Calculated properties

MoFeIr2 in I4/mmm | r²SCAN | asymmetry parameter of the electric field gradient at Mo: 0.00 | electric field gradient Vzz at Fe: 2.11 ×10²¹ V/m² | asymmetry parameter of the electric field gradient at Fe: 0.00
WMnPt2 in P4/mmm | r²SCAN | asymmetry parameter of the electric field gradient at W: 0.00 | electric field gradient Vzz at Mn: -0.99 ×10²¹ V/m² | asymmetry parameter of the electric field gradient at Mn: 0.00 | Mn quadrupolar coupling constant CQ (absolute value): 7.88 MHz | highest zero-field quadrupole resonance frequency of the Mn nuclei: 2.36 MHz
Rh4Pt2In2B in I4/mmm | r²SCAN | asymmetry parameter of the electric field gradient at B: 0.00 | B quadrupolar coupling constant CQ (absolute value): 0.170 MHz | highest zero-field quadrupole resonance frequency of the B nuclei: 0.085 MHz
Ta2Pt9In in P4/mmm | r²SCAN | asymmetry parameter of the electric field gradient at Ta: 0.00 | electric field gradient Vzz at In: 3.37 ×10²¹ V/m² | asymmetry parameter of the electric field gradient at In: 0.00
Mg2NiCr3S8 in R-3m | r²SCAN | asymmetry parameter of the electric field gradient at Cr: 0.30 | Cr quadrupolar coupling constant CQ (absolute value): 4.33 MHz | highest zero-field quadrupole resonance frequency of the Cr nuclei: 2.20 MHz
Ni2RhPt5 in Pbam | r²SCAN | asymmetry parameter of the electric field gradient at Ni: 0.82 | electric field gradient Vzz at Rh: -1.72 ×10²¹ V/m²